First-principles data

Calculations on K2LiSbS4 (space group I-42m, no. 121) with r2SCAN+rVV10 yield a m*_DOS (electrons) of 1.7 mₑ, a NC (300 K) of 5.7e+19 cm^-3, an energy distance from the lowest conduction band to the next of 1.71 eV, a hole effective mass of 2.1 mₑ, a mdh* of 7.0 mₑ and a NV (300 K) of 4.6e+20 cm^-3. Calculations on BiSiTe3 (space group R-3) with HSE06+D3 yield a maximum phonon frequency ω_max at Γ (HSE06, no NAC) of 518 cm-1, a HSE06 intensity of the strongest IR band as a share of the total IR intensity of 43 %, a HSE06 IIR of the most intense line of 622 km/mol per formula unit and a volume-normalized sum of all IR mode intensities calculated with HSE06 of 9.41 km/mol per Å³. Calculations on KBaV2O6 (space group Fm-3m) with r2SCAN meta-GGA yield a mass density of 5.416 g cm⁻³, an average nearest-neighbor distance of 2.088 Å, an a-axis lattice constant of 7.714 Å and an average V-site bond length (6 nearest neighbors) of 1.928 Å. With r2SCAN+U+rVV10 shifted to the HSE06 gap, we obtain for InTiVI6 (space group C2) a refractive index in the long-wavelength limit of 2.37, a high-frequency dielectric constant ε∞ of 5.59, an index of refraction n for 589 nm light of 2.28, an optical anisotropy Δn in the long-wavelength limit of 0.048, a Δn at 589 nm of 0.141 and a direct-transition absorption onset at α = 1 × 10⁴ cm⁻¹ of 1.67 eV. With HSE06 hybrid DFT, we obtain for Hf3P4 (space group R-3m, no. 166) (cell parameters taken from Th3P4) a calculated bandgap of 0.00 eV. With r2SCAN+rVV10, we obtain for C10H10N4 (space group P-1, no. 2) a K0 of 14 GPa. With r2SCAN+rVV10, we obtain for NaAg2IrCl8 (space group P2/m) an electric field gradient Vzz at Na of 0.52 ×10²¹ V/m², a quadrupole asymmetry parameter for sodium of 0.01, an unsigned quadrupole coupling constant (QCC) of Na of 1.32 MHz, a highest-frequency Na NQR line of 0.660 MHz and an electric field gradient Vzz at Ag of -5.19 ×10²¹ V/m². Calculations on Ga2NAs (space group R3m, no. 160) with GGA-PBEsol yield a N(E) within ~0.2 eV of EF of 0.138 states/eV per atom, a direction-averaged ρλ of 44.69 10⁻¹⁶ Ω m², a basal-plane ρλ of 35.46 10⁻¹⁶ Ω m² and a bulk resistivity × MFP, c direction of 93.17 10⁻¹⁶ Ω m². Calculations on TaNbBi2 (space group Pmm2) (+1% biaxial strain in the (010) plane) with GGA-PBEsol yield a V/N of 22.5 Å3/atom. Calculations on Al5N2P2Sb (space group R3m, no. 160) (cell parameters taken from Ga5N2P2Sb) with GGA-PBEsol yield a lowest optical-branch frequency at the BZ center (negative for an imaginary mode) of 47.40 cm-1. Calculations on SrMn2AsP (space group I4mm, no. 107) (temp. 300 K) with r2SCAN meta-GGA yield a lattice thermal conductivity along the a axis of 4.7 W/(m·K), a lattice thermal conductivity along the b axis of 4.7 W/(m·K) and a κph ∥ c of 2.0 W/(m·K). With r2SCAN+rVV10, we obtain for alpha-MgCl2 (temp. 600 K) a cubic-to-harmonic force ratio in percent at classical thermal displacements of 29, a percent 4-phonon contribution to τ⁻¹ of heat-carrying phonons of 16 and a wave-like tunneling share of κL in percent of 5.